[r²SCAN+rVV10] chromyl fluoride (CrO2F2) [P2_1/c, monoclinic], (100) facet, O termination above O and Cr, from the bulk band edges: valence band maximum below the vacuum level = 9.2 eV
[r²SCAN] Au5Cu6Ni [Cmmm, orthorhombic]: unscreened plasma energy of the conduction electrons = 6.77 eV, smallest principal Drude plasma energy ħω_p = 6.48 eV, LSPR quality factor −ε′/ε″ (λ = 633 nm) = 1.0, total solar absorptance of an opaque surface = 27 %, visible light transmission (VLT) through a 10 nm film = 34 %, energy width ΔE of the hyperbolic window = 0.00 eV